Q: What does HSE06 with r²SCAN's spin-orbit shift give for monolayer HfS3 stacked on monolayer MgAl2Se4?
A: The computed bandgap of MgAl2Se4 is 2.10 eV and the computed bandgap of HfS3 is 1.94 eV.